Ni3Pt3GeSi2 (30-32) surface (space group P-62m), spin-restricted by r2SCAN meta-GGA => surface energy 1.6 J/m2
aluminium oxyfluoride (space group P41212) by r2SCAN meta-GGA => volume 10 Å³/atom
alpha-PbAlO(BO3) by r2SCAN meta-GGA => mean Bader charge (Pb) 1.38 e, mean Bader charge (Al) 2.59 e, mean Bader charge (B) 2.41 e, mean Bader charge (O) -1.59 e
CsNbO(P2O7) (space group P21/c) by r2SCAN meta-GGA => energy above hull 15 meV/atom, cohesive energy 5.65 eV/atom, density 3.40 g/cm³
WCoIrRh (space group I-4m2) by r2SCAN meta-GGA => lowest optical phonon at the zone centre (negative if imaginary) 131.4 cm⁻¹
amorphous Ni-Hf-N-Co (16 at.% Hf, 10 at.% N and 9 at.% Co, balance Ni) by r2SCAN meta-GGA (remark: a learned potential made the glass) => density 10.318 g/cm³, formation energy -0.254 eV/atom
Ru2RhNi2Co5 (space group R-3m) by DFT (PBEsol) => net moment 0.9 μB/atom
CuSe2 (space group P63/mmc) by HSE06 hybrid DFT => computed band gap 0.0 eV; vs experiment: CuSe2 (phase not stated): band gap 0 eV (a metal, no gap)
MgCdTe2 (space group Pmn21) by r2SCAN meta-GGA => Frohlich coupling (hole) 0.97, Frohlich coupling (electron) 0.48
Na2MnTe3 (space group C2/m) by HSE06 hybrid DFT => computed gap of one spin 2.45 eV
SrPd5 (21-31) surface (space group P6/mmm) by r2SCAN+rVV10 => work function 4.2 eV
F-43m CdSe(110) covered by P-4m2 Si3Ge(112) [diamond structure (110)] by r2SCAN+rVV10 with HSE06 band edges => valence offset (film less substrate) 1.70 eV, conduction offset (film less substrate) 1.14 eV
La2ScNiIr2Sn3 (space group Amm2) by r2SCAN meta-GGA => elastic constant (C11) 159 GPa, elastic constant (C12) 105 GPa, elastic constant (C13) 56.1 GPa, elastic constant (C22) 127 GPa, elastic constant (C23) 85.1 GPa, elastic constant (C33) 162 GPa
LiCaCl3 (space group R3c) by DFT (PBEsol) => mean electron mass 0.44 m_e
AuGeAs (space group C2), hole transport by HSE06+SOC => Seebeck coefficient at 900 K (doping 1e+18 per cm³) 72 μV/K, Seebeck coefficient at 900 K (doping 1e+19 per cm³) 318 μV/K, Seebeck coefficient at 900 K (doping 1e+20 per cm³) 244 μV/K, Seebeck coefficient at 900 K (doping 1e+21 per cm³) 109 μV/K
Zr3GeP (space group Cmcm) by PET-MAD-S 1.6 (machine-learned potential) (remark: doubtful: it relaxed to a cell whose proportions differ from the given one's by over 8%) => volume 20 Å³/atom